orthorhombic BaCeCuSeS2 in Cmcm, orthorhombic / r2SCAN+rVV10 shifted to the HSE06 gap / n(0): 2.28 / ε∞: 5.19 / refractive index at 589 nm: 2.37 / long-wavelength Δn: 0.087 / birefringence Δn at 589 nm: 0.105 / direct absorption onset at α = 1 μm⁻¹: 2.99 eV